Computed values

AlNb in P21/m was studied in r2SCAN, where its energy above the ground-state hull equals 56 meV/atom, its cohesion energy equals 5.36 eV atom⁻¹, its total DOS at the Fermi energy equals 0.50 per eV per atom, its bare Sommerfeld coefficient equals 2.36 mJ/(mol K²) and its calculated density equals 5.95 g cm⁻³. Pt4CoFe5 in Pmmm was studied in r2SCAN, where its energy above the ground-state hull equals 51 meV/atom, its cohesion energy equals 5.34 eV atom⁻¹, its total DOS at the Fermi energy equals 0.59 per eV per atom, its bare Sommerfeld coefficient equals 13.8 mJ/(mol K²), its calculated density equals 13.76 g cm⁻³ and its ΔE_f with SOC equals -0.253 eV atom⁻¹. Within r²SCAN+rVV10, VSbSe in C2/m is found to have an energy above the ground-state hull of 211 meV/atom, a cohesion energy of 3.98 eV atom⁻¹, a total DOS at the Fermi energy of 0.38 per eV per atom, a bare Sommerfeld coefficient of 2.70 mJ/(mol K²), a calculated density of 5.93 g cm⁻³ and a ΔE_f with SOC of -0.498 eV atom⁻¹. Within r2SCAN, Co3Zr2Ge in P63/mmc is found to have an energy above the ground-state hull of 95 meV/atom, a cohesion energy of 5.28 eV atom⁻¹, a total DOS at the Fermi energy of 0.75 per eV per atom, a bare Sommerfeld coefficient of 10.68 mJ/(mol K²) and a calculated density of 8.48 g cm⁻³. ScMnAl in Amm2 was studied in r2SCAN, where its energy above the ground-state hull equals 23 meV/atom, its cohesion energy equals 4.00 eV atom⁻¹, its total DOS at the Fermi energy equals 0.62 per eV per atom, its bare Sommerfeld coefficient equals 4.38 mJ/(mol K²) and its calculated density equals 4.02 g cm⁻³. Within r2SCAN, InNi6Sc13 in R-3m is found to have an energy above the ground-state hull of 0.0 meV/atom, a cohesion energy of 4.51 eV atom⁻¹, a total DOS at the Fermi energy of 0.93 per eV per atom, a bare Sommerfeld coefficient of 43.6 mJ/(mol K²) and a calculated density of 4.55 g cm⁻³. Within r2SCAN, Co8Si in I4/mmm is found to have an energy above the ground-state hull of 55 meV/atom, a cohesion energy of 4.77 eV atom⁻¹, a total DOS at the Fermi energy of 0.65 per eV per atom, a bare Sommerfeld coefficient of 13.77 mJ/(mol K²) and a calculated density of 8.50 g cm⁻³. Within r2SCAN, W2V3Si3 in Ibam is found to have an energy above the ground-state hull of 0.0 meV/atom, a cohesion energy of 5.98 eV atom⁻¹, a total DOS at the Fermi energy of 0.65 per eV per atom, a bare Sommerfeld coefficient of 12.32 mJ/(mol K²), a calculated density of 9.38 g cm⁻³ and a ΔE_f with SOC of -0.473 eV atom⁻¹. AlGaAuSc in Pmmm was studied in r2SCAN, where its energy above the ground-state hull equals 106 meV/atom, its cohesion energy equals 4.06 eV atom⁻¹, its total DOS at the Fermi energy equals 0.36 per eV per atom, its bare Sommerfeld coefficient equals 3.40 mJ/(mol K²), its calculated density equals 8.16 g cm⁻³ and its ΔE_f with SOC equals -0.603 eV atom⁻¹. Co3Ni in P21/m was studied in r2SCAN, where its energy above the ground-state hull equals 21 meV/atom, its cohesion energy equals 4.71 eV atom⁻¹, its total DOS at the Fermi energy equals 0.62 per eV per atom, its bare Sommerfeld coefficient equals 5.80 mJ/(mol K²) and its calculated density equals 9.23 g cm⁻³. Within r2SCAN, Co2Fe7Y3 in R-3m is found to have an energy above the ground-state hull of 54 meV/atom, a cohesion energy of 4.57 eV atom⁻¹, a total DOS at the Fermi energy of 0.55 per eV per atom, a bare Sommerfeld coefficient of 15.5 mJ/(mol K²) and a calculated density of 6.88 g cm⁻³. Pd3Hf2Sc in P4/mmm was studied in r2SCAN, where its energy above the ground-state hull equals 59 meV/atom, its cohesion energy equals 5.54 eV atom⁻¹, its total DOS at the Fermi energy equals 0.84 per eV per atom, its bare Sommerfeld coefficient equals 11.94 mJ/(mol K²), its calculated density equals 10.97 g cm⁻³ and its ΔE_f with SOC equals -0.701 eV atom⁻¹.